Simulation summary

Ir₃Fe (Pm3̄m, cubic), uniaxially strained by -1.6% along [001] by PBEsol+DMFT => electronic heat capacity coefficient 14.400 mJ/(mol K²)
vanadium disulfide (VS2) (C2/m, monoclinic) by r2SCAN+rVV10 => energy above the convex hull 34 meV atom⁻¹, cohesive energy of the solid 4.73 eV per atom, DOS(E_F) 0.15 per eV per atom, γ_band 1.05 mJ/(mol K²), volumetric mass density 3.52 g/cm^3
CaF2-type platinum dialuminide (PtAl2) by DFT-PBEsol => mean linear expansion coefficient α at 300 K 8.077 ppm/K, Grüneisen constant γ at 300 K 1.524, heat capacity at constant pressure (300 K) 69.60 J/(mol K), entropy S at T = 298.15 K 87.87 J/(mol K)
Ca2Pt3Sn5 (Pnma) by DFT (r2SCAN) => energy above the convex hull 0.0 meV atom⁻¹, cohesive energy of the solid 4.52 eV per atom, DOS(E_F) 0.26 per eV per atom, γ_band 6.2 mJ/(mol K²), volumetric mass density 9.49 g/cm^3, formation energy with SOC -0.754 eV per atom
TiNi₅S₂ (I4/mmm, tetragonal) by PBEsol+DMFT => electronic heat capacity coefficient 14.264 mJ/(mol K²)
Ir₂La₄I₃ (P3̄m1, trigonal) by a learned potential, harmonic, at constant volume, without any electrons' part, on a structure that the potential relaxed and DFT didn't => MLIP harmonic C_V(298 K) 220.5 J/(mol K)
Zn₃Ca₄ (R3̄m, rhombohedral) by DFT (r2SCAN) => energy above the convex hull 57 meV atom⁻¹, cohesive energy of the solid 1.98 eV per atom, DOS(E_F) 0.52 per eV per atom, γ_band 8.54 mJ/(mol K²), volumetric mass density 3.05 g/cm^3
WVSe₂S₂ (P6̄m2, hexagonal) by r2SCAN+rVV10 => molar heat capacity at constant volume at 50 K 25.8 J/(mol K), molar heat capacity at constant volume at 100 K 67.8 J/(mol K), molar heat capacity at constant volume at 200 K 115.2 J/(mol K), molar heat capacity at constant volume at 298 K 132.0 J/(mol K), molar heat capacity at constant volume at 600 K 144.6 J/(mol K), molar heat capacity at constant volume at 1000 K 148.2 J/(mol K)
Ti8TaNb2 (C2/m) by DFT (r2SCAN) => energy above the convex hull 77 meV atom⁻¹, cohesive energy of the solid 5.22 eV per atom, DOS(E_F) 1.19 per eV per atom, γ_band 30.8 mJ/(mol K²), volumetric mass density 6.45 g/cm^3, formation energy with SOC 0.074 eV per atom
Fe₃HoBC (P6₃/mmc, hexagonal) by PBEsol+DMFT => electronic heat capacity coefficient 29.298 mJ/(mol K²)
La2Ru (Pnma) by DFT (r2SCAN) => energy above the convex hull 0.0 meV atom⁻¹, cohesive energy of the solid 5.04 eV per atom, DOS(E_F) 0.61 per eV per atom, γ_band 4.29 mJ/(mol K²), volumetric mass density 7.51 g/cm^3
Nb2PdSi2 (Immm), -0.75% uniaxial strain along [100] by PBEsol+DMFT => electronic heat capacity coefficient 4.275 mJ/(mol K²)
Ag₄SrAs₂ (P4₂/mnm, tetragonal) by DFT (r2SCAN) => energy above the convex hull 7 meV atom⁻¹, cohesive energy of the solid 3.12 eV per atom, DOS(E_F) 0.16 per eV per atom, γ_band 2.59 mJ/(mol K²), volumetric mass density 7.70 g/cm^3
ZrTiCoSi2 (I-4m2) by PBEsol+DMFT => electronic heat capacity coefficient 25.210 mJ/(mol K²)
Ca6Au2NS (P21/c) by r2SCAN+rVV10 => energy above the convex hull 100 meV atom⁻¹, cohesive energy of the solid 3.91 eV per atom, DOS(E_F) 0.63 per eV per atom, γ_band 14.8 mJ/(mol K²), volumetric mass density 4.56 g/cm^3, formation energy with SOC -1.041 eV per atom
TiMn4Co10Ga5 (R-3m) by DFT (r2SCAN) => energy above the convex hull 0.0 meV atom⁻¹, cohesive energy of the solid 4.23 eV per atom, DOS(E_F) 0.43 per eV per atom, γ_band 20.6 mJ/(mol K²), volumetric mass density 8.58 g/cm^3